{"formula": "CaGa", "sg": "Pnma", "xc": "r2SCAN", "convex hull distance ΔE_hull [meV atom⁻¹]": 1, "cohesion energy [eV/atom]": 2.99, "density of states at the Fermi level [per eV per atom]": 0.59, "γ_band [mJ/(mol K²)]": 2.80, "theoretical density [g/cm³]": 3.47}
{"formula": "Ruddlesden-Popper Fe₂Sr₃O₇", "xc": "r2SCAN+U", "constant-volume heat capacity (Cv, 50 K) [J/(mol K)]": 36, "constant-volume heat capacity (Cv, 100 K) [J/(mol K)]": 113, "constant-volume heat capacity (Cv, 200 K) [J/(mol K)]": 211, "constant-volume heat capacity (Cv, 298 K) [J/(mol K)]": 252, "constant-volume heat capacity (Cv, 600 K) [J/(mol K)]": 286, "constant-volume heat capacity (Cv, 1000 K) [J/(mol K)]": 294}
{"formula": "Ni₃Sr₂", "sg": "No. 164", "xc": "r2SCAN+rVV10", "convex hull distance ΔE_hull [meV atom⁻¹]": 0.0, "cohesion energy [eV/atom]": 3.75, "density of states at the Fermi level [per eV per atom]": 0.64, "γ_band [mJ/(mol K²)]": 7.55, "theoretical density [g/cm³]": 4.74}
{"formula": "Pd₃Ca₄", "sg": "No. 15", "xc": "r2SCAN", "convex hull distance ΔE_hull [meV atom⁻¹]": 6, "cohesion energy [eV/atom]": 3.58, "density of states at the Fermi level [per eV per atom]": 0.46, "γ_band [mJ/(mol K²)]": 7.56, "theoretical density [g/cm³]": 4.46}
{"formula": "zircon-type yttrium vanadate (YVO4)", "xc": "PBEsol", "directionally averaged linear coefficient of thermal expansion (CTE) at 300 K [ppm/K]": 3.819, "overall Grueneisen parameter (T = 300 K)": 0.665, "C_p(300 K) [J/(mol K)]": 111.78, "entropy at 298.15 K [J/(mol K)]": 115.50, "experiment": "linear thermal expansion coefficient 7.3 10⁻⁶/K, heat capacity 104 J/(mol K) (single crystal, 300 K)"}
{"formula": "NbTaHf₂C₄", "sg": "No. 65", "xc": "PBEsol+DMFT", "Sommerfeld coefficient γ [mJ/(mol K²)]": 5.688}
{"formula": "Mn3Co20B6", "sg": "Fm-3m", "xc": "r2SCAN", "constant-volume heat capacity (Cv, 50 K) [J/(mol K)]": 84, "constant-volume heat capacity (Cv, 100 K) [J/(mol K)]": 296, "constant-volume heat capacity (Cv, 200 K) [J/(mol K)]": 525, "constant-volume heat capacity (Cv, 298 K) [J/(mol K)]": 615, "constant-volume heat capacity (Cv, 600 K) [J/(mol K)]": 693, "constant-volume heat capacity (Cv, 1000 K) [J/(mol K)]": 710}
{"formula": "CaPtSn", "sg": "P-62m", "xc": "r2SCAN", "convex hull distance ΔE_hull [meV atom⁻¹]": 42, "cohesion energy [eV/atom]": 4.63, "density of states at the Fermi level [per eV per atom]": 0.40, "γ_band [mJ/(mol K²)]": 2.79, "theoretical density [g/cm³]": 8.88, "energy of formation including the spin-orbit interaction [eV/atom]": -0.934}
{"formula": "Ga₅Mo", "sg": "No. 182", "xc": "r2SCAN", "convex hull distance ΔE_hull [meV atom⁻¹]": 112, "cohesion energy [eV/atom]": 3.34, "density of states at the Fermi level [per eV per atom]": 0.14, "γ_band [mJ/(mol K²)]": 1.92, "theoretical density [g/cm³]": 7.90}
{"formula": "V₄SiTe₄", "sg": "No. 55", "xc": "r2SCAN+rVV10", "constant-volume heat capacity (Cv, 50 K) [J/(mol K)]": 61.2, "constant-volume heat capacity (Cv, 100 K) [J/(mol K)]": 126.0, "constant-volume heat capacity (Cv, 200 K) [J/(mol K)]": 183.6, "constant-volume heat capacity (Cv, 298 K) [J/(mol K)]": 203.4, "constant-volume heat capacity (Cv, 600 K) [J/(mol K)]": 218.7, "constant-volume heat capacity (Cv, 1000 K) [J/(mol K)]": 222.3}
{"formula": "Bi₃Pd₂Sr₃", "sg": "No. 63", "xc": "r2SCAN+rVV10", "convex hull distance ΔE_hull [meV atom⁻¹]": 7, "cohesion energy [eV/atom]": 3.67, "density of states at the Fermi level [per eV per atom]": 0.32, "γ_band [mJ/(mol K²)]": 6.08, "theoretical density [g/cm³]": 8.03, "energy of formation including the spin-orbit interaction [eV/atom]": -0.856}
{"formula": "ZnCoIr₂", "sg": "No. 160", "case": "(112̄0)-oriented surface, 5.4 Å film", "xc": "PBEsol+DMFT", "Sommerfeld coefficient γ [mJ/(mol K²)]": 52.44}
{"formula": "Pt₄Rh", "case": "slab model of the (110) surface, about 9 Å thick ({210} on the underlying cubic axes), with Ni for the outermost Pt", "xc": "PBEsol+DMFT", "Sommerfeld coefficient γ [mJ/(mol K²)]": 32.820}
{"formula": "TcNa₂O₄", "sg": "No. 227", "xc": "r2SCAN", "convex hull distance ΔE_hull [meV atom⁻¹]": 0.0, "cohesion energy [eV/atom]": 4.61, "density of states at the Fermi level [per eV per atom]": 0.39, "γ_band [mJ/(mol K²)]": 6.44, "theoretical density [g/cm³]": 3.73}
{"formula": "CaMn4P12", "sg": "Im-3", "xc": "r2SCAN", "convex hull distance ΔE_hull [meV atom⁻¹]": 81, "cohesion energy [eV/atom]": 3.71, "density of states at the Fermi level [per eV per atom]": 0.29, "γ_band [mJ/(mol K²)]": 11.7, "theoretical density [g/cm³]": 4.15}
{"formula": "Al₅Pt₂Co₂Ru", "sg": "No. 38", "xc": "PBEsol+DMFT", "Sommerfeld coefficient γ [mJ/(mol K²)]": 9.36}
{"formula": "VCaP₂O₇", "sg": "No. 2", "xc": "r2SCAN+U", "S_vib at 50 K [J/(mol K)]": 9, "S_vib at 100 K [J/(mol K)]": 40, "S_vib at 200 K [J/(mol K)]": 112, "S_vib at 298 K [J/(mol K)]": 176, "S_vib at 600 K [J/(mol K)]": 323, "S_vib at 1000 K [J/(mol K)]": 450}
{"formula": "Rh2InSn3", "sg": "Fmm2", "xc": "PBEsol+DMFT", "Sommerfeld coefficient γ [mJ/(mol K²)]": 6.546}
{"formula": "AlOs₂V₂", "sg": "No. 139", "xc": "r2SCAN", "convex hull distance ΔE_hull [meV atom⁻¹]": 0.0, "cohesion energy [eV/atom]": 6.41, "density of states at the Fermi level [per eV per atom]": 0.27, "γ_band [mJ/(mol K²)]": 3.20, "theoretical density [g/cm³]": 12.6, "energy of formation including the spin-orbit interaction [eV/atom]": -0.556}
{"formula": "Mg4IrPt3", "sg": "P4/mmm", "xc": "r2SCAN", "convex hull distance ΔE_hull [meV atom⁻¹]": 14, "cohesion energy [eV/atom]": 4.65, "density of states at the Fermi level [per eV per atom]": 0.20, "γ_band [mJ/(mol K²)]": 3.76, "theoretical density [g/cm³]": 11.99, "energy of formation including the spin-orbit interaction [eV/atom]": -0.736}
{"formula": "Nb₃Ti₅", "sg": "No. 25", "xc": "PBEsol+DMFT at 600 K with a fixed double counting", "magnetic-ion PDOS normalized to the total DOS at the poorer DMFT gap edge (0 when the gap is absent or determined by a wide band) [%]": 0.00, "electronic heat capacity coefficient by DMFT [mJ/(mol K²)]": 41.04}
{"formula": "NiInO₃", "sg": "No. 161", "xc": "PBEsol+DMFT", "Sommerfeld coefficient γ [mJ/(mol K²)]": 13.810}
{"formula": "Sn₄Pd", "sg": "No. 68", "xc": "a learned potential, harmonic, on a structure that the potential relaxed and DFT didn't", "MLIP ratio of the top to the bottom of the first phonon gap (1 if gapless)": 1, "zero-point energy from a machine-learned potential [meV atom⁻¹]": 19.4, "vibrational entropy at 298 K from a machine-learning potential [J/(mol K)]": 222.0}
{"formula": "α-molybdic anhydride (MoO3)", "xc": "r2SCAN+U+rVV10, harmonic", "ratio of upper to lower edge of the lowest phonon band gap (r2SCAN+U, 1 if no gap)": 1.02, "vibrational zero-point energy at the r2SCAN+U level [meV atom⁻¹]": 76.9, "r2SCAN+U vibrational entropy S_vib at 298 K [J/(mol K)]": 74.4, "experiment": "standard entropy 18.7 cal/(mol K) (298 K)"}